DFT results

compound; space group; method; electronic density of states near the Fermi level (within about 0.2 eV) [states/eV per atom]
AgCuZnGeTe4; I-4; r2SCAN; 0.068